γ-gallium selenide, uniaxial strain ∥ [11-20]: +1.6%, transverse dimensions constant
functional: r2SCAN+D3(BJ)
energy relative to the unstrained cell: 1.984 meV/atom
uniaxial stress, positive in tension: 1.589 GPa

GaAl4N5 in I4/m, +1.5% uniaxial strain along [001], other dimensions held
functional: PBEsol
energy relative to the unstrained cell: 2.324 meV/atom
uniaxial stress, positive in tension: 5.892 GPa

AgTeO in P1, under biaxial strain of -1% in the (001) plane
functional: PBEsol
energy relative to the unstrained cell: 0.494 meV/atom
mean in-plane stress, positive in tension: -0.424 GPa

MnCu4S5 in I-4, -1% biaxial strain in the (001) plane
functional: MACE-MPA-0 (machine-learned potential)
energy relative to the unstrained cell: 0.573 meV/atom
mean in-plane stress, positive in tension: -0.509 GPa

Ba2ZnTe2F2 in P-4m2, under +3.38% shear between [001] and [100]
functional: PBEsol
energy relative to the unstrained cell: 2.811 meV/atom
shear stress: 1.032 GPa

Al3GaBP5 in Cm, +1% uniaxial strain along [001]
functional: GFN1-xTB (tight binding)
energy relative to the unstrained cell: 0.508 meV/atom
uniaxial stress, positive in tension: 0.842 GPa

Pt5Cu in P-62m, under +5.4% shear between [0001] and [1-100]
functional: MEAM (force field)
energy relative to the unstrained cell: 7.208 meV/atom
shear stress: 2.908 GPa

ZnSiN2 in I-42d, -1% biaxial strain in the (110) plane
functional: PET-OMat-S (machine-learned potential)
energy relative to the unstrained cell: 2.714 meV/atom
mean in-plane stress, positive in tension: -4.131 GPa

SrInClBr2 in P21/m, +2.4% biaxial strain in the (001) plane, other dimensions held
functional: r²SCAN
energy relative to the unstrained cell: 4.232 meV/atom
mean in-plane stress, positive in tension: 0.776 GPa

V4CdO10 in Amm2, uniaxial [001] strain of +1.5%
functional: SevenNet-0 (machine-learned potential)
energy relative to the unstrained cell: 0.439 meV/atom
uniaxial stress, positive in tension: 0.603 GPa

ScAlN2 in R3m, under biaxial strain of -3% in the (11-20) plane
functional: PBEsol
energy relative to the unstrained cell: 21.99 meV/atom
mean in-plane stress, positive in tension: -9.169 GPa

CaCuO2 in Cmmm, under biaxial strain of -1.5% in the (010) plane
functional: HSE06
energy relative to the unstrained cell: 4.994 meV/atom
mean in-plane stress, positive in tension: -4.596 GPa

BiTlF6 in Fm-3m, uniaxial [001] strain of -1.2%
functional: PET-OMat-S (machine-learned potential)
energy relative to the unstrained cell: 1.655 meV/atom
uniaxial stress, positive in tension: -2.035 GPa

PdAs2O6 in P-31m, +0.5% biaxial strain in the (10-10) plane
functional: PET-MAD-S 1.6 (machine-learned potential)
energy relative to the unstrained cell: 0.406 meV/atom
mean in-plane stress, positive in tension: 1.194 GPa

Li2TaBiO6 in R3, under biaxial strain of +1.5% in the (0001) plane
functional: MACE-MPA-0 (machine-learned potential)
energy relative to the unstrained cell: 2.979 meV/atom
mean in-plane stress, positive in tension: 2.701 GPa

α-cristobalite SiO2 in P41212, +4.5% shear strain between [001] and [100]
functional: non-SCC DFTB (tight binding)
energy relative to the unstrained cell: 5.988 meV/atom
shear stress: 3.109 GPa

CoNi3Si4 in Pmc2_1, under biaxial strain of -1.5% in the (001) plane
functional: PBEsol
remark: doubtful
energy relative to the unstrained cell: 4.444 meV/atom